First-principles data

| compound | functional | remark | result |
|---|---|---|---|
| AlInP2(100) (P-4m2) [zincblende (110)]/BN(0001) (P6_3/mmc) junction | r²SCAN+rVV10 | - | work of separation 0.28 J/m²; shortest distance across 3.35 Å; interface dipole 0.31 eV |
| P63/mmc Zr2InN(0001) on R-3m Bi2Te3(0001) | r²SCAN+rVV10 | this method failed a lab check: work of separation | work of separation 2.22 J/m² |
| Ti2InN(10-10) (P6_3/mmc)/Ag2GeS3(100) (Cmc2_1) junction | r²SCAN+rVV10 | this method failed a lab check: work of separation | work of separation 1.14 J/m² |
| MgF2(100) (P4_2/mnm)/Sr3V2O8(01-12) (R-3m) junction | r²SCAN+rVV10 | - | work of separation 0.927 J/m²; shortest distance across 2.01 Å; interface dipole 0.889 eV |
| P63/mmc Zr(10-10) on C2/m Nb6C5(11-1) | r²SCAN+rVV10 | - | work of separation 5.33 J/m²; shortest distance across 2.21 Å; contact potential -0.53 eV |
| interface between Ag(111) and ζ-Fe2N-type V2C(111) | r²SCAN+rVV10 | - | work of separation 2.36 J/m²; work of adhesion (at most twice the metal's surface energy) 2.36 J/m²; contact angle 25 degrees; spacing 1.66 Å |
| ZrSi2(021) (Cmcm)/Mg(10-11) (P6_3/mmc) junction | r²SCAN+rVV10 | - | work of separation 1.89 J/m²; shortest distance across 2.59 Å; contact potential 0.998 eV |
| NdOCl(001) (P4/nmm)/CdZnTe2(001) (P-4m2) [zincblende (100)] junction | r²SCAN+rVV10 | - | work of separation 0.19 J/m²; shortest distance across 2.85 Å; interface dipole -0.28 eV |
| TbHg(110) (Pm-3m)/AlNbO4(110) (C2/m) junction | r²SCAN+rVV10 | this method failed a lab check: work of separation | work of separation 1.90 J/m² |
| Ia-3 Dy2O3(110) on R32 Ga7Te10(01-12) | r²SCAN+rVV10 | - | work of separation 0.955 J/m²; shortest distance across 1.87 Å; interface dipole -2.24 eV |
| AuZn(110) (Pm-3m)/InGaSb2(100) (P-4m2) [zincblende (110)] junction | r²SCAN+rVV10 | this method failed a lab check: work of separation | work of separation 1.22 J/m² |
| PaAs(100) (Fm-3m)/CaZn2As2(10-11) (P-3m1) junction | r²SCAN+rVV10 | this method failed a lab check: work of separation | work of separation 1.26 J/m² |
| CuScO2(10-10) (P6_3/mmc)/CaO2(001) (I4/mmm) junction | r²SCAN+rVV10 | - | work of separation 0.798 J/m²; shortest distance across 2.19 Å; interface dipole 1.02 eV |
| interface between W(110) and HfO2(100) (polar orthorhombic hafnia type) | r²SCAN+rVV10 | this method failed a lab check: a work of adhesion's change between two substrates | work of separation 2.09 J/m²; work of adhesion (at most twice the metal's surface energy) 2.09 J/m²; contact angle 118 degrees |
| Ga2O3(01-12) (R-3c)/YScO3(110) (Pnma) junction | r²SCAN+rVV10 | - | work of separation 2.11 J/m²; shortest distance across 1.86 Å; interface dipole 1.34 eV |
| MgO2H2(0001) (P-3m1)/BeTe(111)B (F-43m) junction, coincidence cell 2 | r²SCAN+rVV10 | - | work of separation 1.22 J/m²; shortest distance across 1.69 Å; interface dipole -5.40 eV |
| I4/mmm In(101) on P63/mmc Cd(0001) | r²SCAN+rVV10 | - | work of separation 0.881 J/m²; shortest distance across 3.03 Å; contact potential -0.0175 eV |
| interface between AgMg(110) and Al-ended 211 MAX-type V2AlC(0001) | r²SCAN+rVV10 | - | work of separation 2.36 J/m²; work of adhesion (at most twice the metal's surface energy) 2.18 J/m²; contact angle 0 degrees; spacing 2.30 Å |
| Ga2O3(01-12) (R-3c)/AlP(110) (F-43m) junction | r²SCAN+rVV10 | - | work of separation 1.44 J/m²; shortest distance across 1.70 Å; interface dipole -1.01 eV |
| ZrTe2(0001) (P-3m1)/SnF3(111) (Fm-3m) junction | r²SCAN+rVV10 | this method failed a lab check: work of separation | work of separation 0.18 J/m² |
| TiTc(110) (Pm-3m)/GaSb(110) (F-43m) junction | r²SCAN+rVV10 | this method failed a lab check: work of separation | work of separation 2.64 J/m² |
| interface between Ca(111) and ζ-Fe2N-type W2C(101) | r²SCAN+rVV10 | - | work of separation 2.55 J/m²; work of adhesion (at most twice the metal's surface energy) 1.12 J/m²; contact angle 0 degrees; spacing 1.98 Å |
| HgCdO2(100) (C2/m)/AlGaN2(010) (Pmc2_1) [wurtzite (10-10)] junction | r²SCAN+rVV10 | - | work of separation 1.02 J/m²; shortest distance across 1.91 Å; interface dipole -0.17 eV |
| C2/m As2Te3(001) on Cmc21 HfGeTe4(010) | r²SCAN+rVV10 | - | work of separation 0.25 J/m²; shortest distance across 3.26 Å; interface dipole 0.10 eV |